{"compound": "Al3FeN4(10-10) surface", "space_group": "P63mc, #186", "method": "DFT-PBEsol", "surface ionization energy [eV]": 5.06}
{"compound": "AgGe4La2Ni3", "space_group": "P-4m2, #115", "method": "DFT (r2SCAN)", "states at the Fermi level [per eV per atom]": 0.51}
{"compound": "Na2Cr2O7·2H2O", "space_group": "P21, #4", "experiment": "density = 2.348 g/cm³ (monoclinic, 298 K)", "method": "DFT (r2SCAN)", "energy above hull [meV/atom]": 1, "cohesive energy [eV/atom]": 4.22, "density [g/cm³]": 2.43}
{"compound": "FeMgO4Si olivine", "method": "r²SCAN+U", "shear modulus [GPa]": 59.1, "Young's modulus [GPa]": 155, "Poisson ratio": 0.31, "density [g/cm³]": 3.81, "hydrostatic bulk modulus [GPa]": 134, "universal anisotropy index": 1.1}